Computed values

formula  functional  remark  result
orthorhombic LaLuO3 (100) on cubic ZnGa2O4 (110)  r2SCAN+rVV10  -  work of separation 2.58 J/m²; shortest distance across 1.86 Å; interface dipole -1.88 eV
hexagonal Nb3Se4 (10-10) on trigonal CdAs2O6 (10-10)  r2SCAN+rVV10  this method failed a lab check: work of separation  work of separation 1.95 J/m²
hexagonal Ni3N (10-11) on monoclinic As2Se3 (010)  r2SCAN+rVV10  this method failed a lab check: work of separation  work of separation 2.40 J/m²
tetragonal Ti5Si4 (001) on cubic CaO (100)  r2SCAN+rVV10  this method failed a lab check: work of separation  work of separation 1.39 J/m²
Fd-3m CoAl2O4(100) on Fd-3m Co3O4(100)  r2SCAN+rVV10  -  work of separation 6.03 J/m²; shortest distance across 1.89 Å; interface dipole 0.42 eV
tetragonal VNi3 (001) on tetragonal In2S3 (001)  r2SCAN+rVV10  this method failed a lab check: work of separation  work of separation 2.31 J/m²
orthorhombic Ru5Si3 (110) on cubic SrTiO3 (110)  r2SCAN+rVV10  this method failed a lab check: work of separation  work of separation 1.91 J/m²
tetragonal In (110) on cubic PdGa (100)  r2SCAN+rVV10  -  work of separation 1.77 J/m²; shortest distance across 2.69 Å; contact potential -0.367 eV
trigonal ZrS2 (0001) on rhombohedral KLaO2 (0001)  r2SCAN+rVV10  -  work of separation 0.465 J/m²; shortest distance across 3.30 Å; interface dipole 3.55 eV
Cmcm VB(010) on Pm-3m RuAl(100), fit 2  r2SCAN+rVV10  -  work of separation 5.96 J/m²; shortest distance across 2.19 Å
tetragonal MgGeP2 (001) on cubic KZnF3 (100)  r2SCAN+rVV10  -  work of separation 1.09 J/m²; shortest distance across 1.92 Å; interface dipole 0.366 eV
orthorhombic Ru2Si (010) on cubic HfMo2 (110)  r2SCAN+rVV10  -  work of separation 5.17 J/m²; shortest distance across 2.42 Å; contact potential 0.739 eV
hexagonal MoSe2 (0001) on rhombohedral MoS2 (0001)  r2SCAN+rVV10  -  work of separation 0.37 J/m²; shortest distance across 3.66 Å; interface dipole -0.10 eV
orthorhombic Cu2MgSiS4 (010) on tetragonal Zr3GeO8 (103)  r2SCAN+rVV10  -  work of separation 0.654 J/m²; shortest distance across 1.98 Å; interface dipole 1.05 eV
Fm-3m Ag(111) on Fm-3m K2Pt(110), fit 2  r2SCAN+rVV10  this method failed a lab check: work of separation  work of separation 1.11 J/m²
cubic Li2Te (111) on cubic CdTe (111)A, coincidence cell 3  r2SCAN+rVV10  -  work of separation 0.539 J/m²; shortest distance across 2.78 Å; interface dipole -1.02 eV
cubic TiN (100) on orthorhombic WP2 (021), coincidence cell 2  r2SCAN+rVV10  -  work of separation 1.69 J/m²; shortest distance across 2.51 Å; contact potential -2.37 eV
P63/mmc Cr2AlC(0001) on C2/m As2Te3(001)  r2SCAN+rVV10  this method failed a lab check: work of separation  work of separation 3.07 J/m²
cubic ZrIr3 (110) on cubic TiTc (110)  r2SCAN+rVV10  -  work of separation 5.44 J/m²; shortest distance across 2.42 Å; contact potential 0.201 eV
tetragonal FePt (100) on hexagonal BN (0001)  r2SCAN+rVV10  this method failed a lab check: work of separation  work of separation 0.704 J/m²
cubic InP (110) on cubic Ba2MgWO6 (110)  r2SCAN+rVV10  -  work of separation 0.689 J/m²; shortest distance across 2.16 Å; interface dipole 1.06 eV
cubic Ir2P (100) on hexagonal Ru (0001), coincidence cell 3  r2SCAN+rVV10  -  work of separation 5.31 J/m²; shortest distance across 2.57 Å; contact potential 0.163 eV
Mo(110) on BaO(001) (rock salt structure)  r2SCAN+rVV10  this method failed a lab check: a work of adhesion's change between two substrates  work of separation 1.23 J/m²; work of adhesion (at most twice the metal's surface energy) 1.23 J/m²; contact angle 130 degrees
cubic Na (110) on cubic DyH2 (110)  r2SCAN+rVV10  -  work of separation 0.761 J/m²; shortest distance across 2.29 Å; contact potential 1.10 eV